First-principles data

1. Fe₁₃Ge₂ [P1̄, #2]: DFT-r2SCAN ωp 4.03 eV, rms Fermi velocity ⟨v_F²⟩^(1/2) 3.82 ×10⁵ m/s, λ × ρ0 14.3 ×10⁻¹⁶ Ω m², ωp,min 3.87 eV, maximum plasma energy ħω_p 4.19 eV, best-axis ρλ 13.2 ×10⁻¹⁶ Ω m²
2. Ce2CuS4 [P21/m]: DFT-r2SCAN ωp 2.38 eV, rms Fermi velocity ⟨v_F²⟩^(1/2) 2.94 ×10⁵ m/s, λ × ρ0 43.8 ×10⁻¹⁶ Ω m², ωp,min 0.17 eV, maximum plasma energy ħω_p 4.10 eV, best-axis ρλ 14.8 ×10⁻¹⁶ Ω m²
3. La₅Sn₂O₁₂ [C2/m, #12]: DFT-r2SCAN ωp 0.62 eV, rms Fermi velocity ⟨v_F²⟩^(1/2) 0.65 ×10⁵ m/s, λ × ρ0 94.0 ×10⁻¹⁶ Ω m², ωp,min 0.48 eV, maximum plasma energy ħω_p 0.73 eV, best-axis ρλ 73.0 ×10⁻¹⁶ Ω m²
4. Ca₂LaPd [Pnma, #62]: DFT-r2SCAN ωp 1.70 eV, rms Fermi velocity ⟨v_F²⟩^(1/2) 1.90 ×10⁵ m/s, λ × ρ0 35.9 ×10⁻¹⁶ Ω m², ωp,min 1.64 eV, maximum plasma energy ħω_p 1.75 eV, best-axis ρλ 32.5 ×10⁻¹⁶ Ω m²
5. AgZn₁₁Ga₁₇ [Cm, #8]: DFT-r2SCAN ωp 4.58 eV, rms Fermi velocity ⟨v_F²⟩^(1/2) 6.70 ×10⁵ m/s, λ × ρ0 17.2 ×10⁻¹⁶ Ω m², ωp,min 4.47 eV, maximum plasma energy ħω_p 4.68 eV, best-axis ρλ 16.7 ×10⁻¹⁶ Ω m²
6. La2Pd3P [Fmmm]: DFT-r2SCAN ωp 2.22 eV, rms Fermi velocity ⟨v_F²⟩^(1/2) 3.66 ×10⁵ m/s, λ × ρ0 40.1 ×10⁻¹⁶ Ω m², ωp,min 1.48 eV, maximum plasma energy ħω_p 2.69 eV, best-axis ρλ 29.3 ×10⁻¹⁶ Ω m²
7. LaZn₁₁Ge [C2/m, #12]: DFT-r2SCAN ωp 5.27 eV, rms Fermi velocity ⟨v_F²⟩^(1/2) 7.86 ×10⁵ m/s, λ × ρ0 15.3 ×10⁻¹⁶ Ω m², ωp,min 4.68 eV, maximum plasma energy ħω_p 6.21 eV, best-axis ρλ 11.6 ×10⁻¹⁶ Ω m²
8. Ti4NiAu [P4/mmm]: DFT-r2SCAN ωp 3.14 eV, rms Fermi velocity ⟨v_F²⟩^(1/2) 3.04 ×10⁵ m/s, λ × ρ0 16.6 ×10⁻¹⁶ Ω m², ωp,min 2.96 eV, maximum plasma energy ħω_p 3.23 eV, best-axis ρλ 16.1 ×10⁻¹⁶ Ω m²
9. Y₂MgIr₄Si₃ [P4̄m2, #115]: DFT-r2SCAN ωp 3.90 eV, rms Fermi velocity ⟨v_F²⟩^(1/2) 4.06 ×10⁵ m/s, λ × ρ0 14.7 ×10⁻¹⁶ Ω m², ωp,min 3.47 eV, maximum plasma energy ħω_p 4.09 eV, best-axis ρλ 13.7 ×10⁻¹⁶ Ω m²
10. Mn₃Fe₂Ge₃ [P6₃/mcm, #193]: DFT-r2SCAN ωp 3.12 eV, rms Fermi velocity ⟨v_F²⟩^(1/2) 3.39 ×10⁵ m/s, λ × ρ0 20.3 ×10⁻¹⁶ Ω m², ωp,min 2.83 eV, maximum plasma energy ħω_p 3.63 eV, best-axis ρλ 14.4 ×10⁻¹⁶ Ω m²
11. Y8CuSe4S3 [R-3m]: DFT-r2SCAN ωp 3.13 eV, rms Fermi velocity ⟨v_F²⟩^(1/2) 3.80 ×10⁵ m/s, λ × ρ0 22.2 ×10⁻¹⁶ Ω m², ωp,min 2.95 eV, maximum plasma energy ħω_p 3.22 eV, best-axis ρλ 20.6 ×10⁻¹⁶ Ω m²
12. HfNb2Mo [P4/mmm]: DFT-r2SCAN ωp 6.12 eV, rms Fermi velocity ⟨v_F²⟩^(1/2) 4.65 ×10⁵ m/s, λ × ρ0 6.69 ×10⁻¹⁶ Ω m², ωp,min 5.26 eV, maximum plasma energy ħω_p 6.51 eV, best-axis ρλ 5.86 ×10⁻¹⁶ Ω m²
13. MgPdPtAl [F4̄3m, #216]: DFT-r2SCAN ωp 7.83 eV, rms Fermi velocity ⟨v_F²⟩^(1/2) 9.93 ×10⁵ m/s, λ × ρ0 8.21 ×10⁻¹⁶ Ω m²
14. BaIn₄Ga₃ [P4/mmm, #123]: DFT-r2SCAN ωp 4.94 eV, rms Fermi velocity ⟨v_F²⟩^(1/2) 9.58 ×10⁵ m/s, λ × ρ0 21.3 ×10⁻¹⁶ Ω m², ωp,min 2.83 eV, maximum plasma energy ħω_p 5.71 eV, best-axis ρλ 16.7 ×10⁻¹⁶ Ω m²
15. Gd2MgTl [Fm-3m]: DFT-r2SCAN ωp 1.29 eV, rms Fermi velocity ⟨v_F²⟩^(1/2) 3.25 ×10⁵ m/s, λ × ρ0 116 ×10⁻¹⁶ Ω m²
16. ZrCo4Al [F-43m]: DFT-r2SCAN ωp 3.30 eV, rms Fermi velocity ⟨v_F²⟩^(1/2) 2.15 ×10⁵ m/s, λ × ρ0 10.7 ×10⁻¹⁶ Ω m², spin polarization of the current 11 %